DFT results

formula  symmetry  theory  result
Nb3Br8  #166  r2SCAN+rVV10  E_exf 16.7 meV Å⁻²; energy of exfoliation 66 meV/atom; vacuum level difference between the two sides of the monolayer 0.05 eV; net magnetisation M of the isolated layer 1 μB per formula unit
LuBr2Cl  C2/m  r2SCAN+rVV10  E_exf 9.9 meV Å⁻²; energy of exfoliation 50 meV/atom; E_exf (lower-energy stacking) 10.3 meV Å⁻²; monolayer ionization energy 7.84 eV
HfSeS  #156  r2SCAN+rVV10  E_exf 18.3 meV Å⁻²; energy of exfoliation 72 meV/atom; vacuum level difference between the two sides of the monolayer 0.06 eV
SnO  Cmce  r2SCAN+rVV10  E_exf 24.4 meV Å⁻²; energy of exfoliation 71 meV/atom; monolayer ionization energy 5.55 eV